Calculated properties

[DFT-PBEsol] Cu3AlS4 (I-42m): volume of the unit cell (16 atoms) = 280.7 Å³, volume per atom = 17.54 Å³
[DFT (r2SCAN)] tetragonal Fe2ReSi (I4/mmm, tetragonal): volume of the unit cell = 96.96 Å³, number of atoms in the cell = 8
[DFT-PBEsol] orthorhombic Pb3SnS2Se2 (Pmm2, orthorhombic): volume of the unit cell (8 atoms) = 211.7 Å³
[r2SCAN+D3(BJ)] SbGaSeTe2 (R3m): volume of the unit cell (hexagonal axes) = 421.7 Å³, number of formula units Z = 3, volume per atom = 28.12 Å³
[DFT-PBEsol] monoclinic ordered Hf2.5Zr0.5C2N (C2/m, monoclinic): volume of the unit cell = 288.9 Å³, number of atoms in the cell = 24
[PET-MAD-S 1.6 (machine-learned potential)] orthorhombic TiPtGe2 (Pmn2_1, orthorhombic): volume of the unit cell (Z = 2) = 133.7 Å³
[DFT-PBE] monoclinic Mg4ZrSiO8 (C2/m, monoclinic): volume of the unit cell (28 atoms) = 314.2 Å³
[hybrid DFT (HSE06)] rhombohedral Mg3Zn4Te7 (R3m, rhombohedral): volume of the unit cell (hexagonal axes, Z = 3) = 1301 Å³